DFT results

triclinic Ba2Sr2BeO5 (P-1) by DFT (r2SCAN) -> mean atomic volume 16.4 A^3/atom
BiScWO6 (P-31c) by r2SCAN shifted to the HSE06 gap + SOC -> long-wavelength limit of the optical refractive index n∞ 2.40, ε∞ 5.78, refractive index n (λ = 589 nm) 2.56, birefringence in the long-wavelength limit 0.015, birefringence Δn at 589 nm 0.004, direct absorption onset at α = 1 μm⁻¹ 2.94 eV
hexagonal ReSTe (P6_3mc) by r2SCAN+D3(BJ) -> density 9.277 g cm⁻³, mean NN distance 2.494 angstrom, unit cell dimension a 3.278 angstrom, cell length c 13.31 angstrom, average distance from the Re site to its 6 nearest neighbors 2.562 angstrom
monoclinic sodium trititanate (Na2Ti3O7) (P2_1/m) by r2SCAN + SOC -> bandgap (r2SCAN, SOC included) 3.57 eV [measured: optical gap 3.7 eV (pristine, undoped, UV-vis diffuse reflectance)]
rhombohedral Ca3LaRhO6 (R-3c) by r2SCAN shifted to the HSE06 gap -> refractive index at 589 nm (E ⊥ c) 2.12, index of refraction along c at a wavelength of 589 nm 2.22
monoclinic RhIrBi6 (C2/m) by r2SCAN+rVV10 -> electric field gradient (EFG) Vzz at rhodium nuclei -0.66 ×10²¹ V/m², ηQ(Rh) 0.19
melt-quenched amorphous Hf0.48La0.29Al0.23O1.74 by r2SCAN+rVV10 (remark: a learned potential made the glass) -> density 7.232 g cm⁻³, Young's modulus 119.778 GPa, average cation coordination 6.106, average bond length 2.188 angstrom, per-atom formation energy -3.647 eV/atom
wurtzite aluminum nitride (P6_3mc), nearest-neighbor N_i–Si_Al pair by DFT (r2SCAN) -> metastable charge-state transition level (0/−) referenced to the VBM 4.72 eV
orthorhombic Y2PtCuAl4 (Amm2) by DFT (r2SCAN) -> modulus of elasticity in shear 64.0 GPa, Young's modulus 158 GPa, Poisson coefficient 0.23, density 6.11 g cm⁻³, hydrostatic bulk modulus 96.2 GPa, universal elastic anisotropy (AU) 0.62
orthorhombic GaSF (Amm2) by SevenNet-0+D3(BJ) (machine-learned potential) -> mean atomic volume 21.1 A^3/atom
tetragonal ordered Sn0.3Si0.7 (I-4m2), +3% uniaxial strain along [110], other dimensions held by DFT (PBEsol) (remark: without LO-TO splitting) -> highest-frequency Γ mode without LO–TO splitting 442 cm^-1
hexagonal Cr2Co4P3 (P-6), double counting: fixed, bands: r2scan, kelvin: 600 by r2SCAN+DMFT at 600 K with a fixed double counting -> magnetic-ion contribution to the states at the poorer edge of the DMFT gap (0 if there is no gap or a wide band sets it) 0.00 %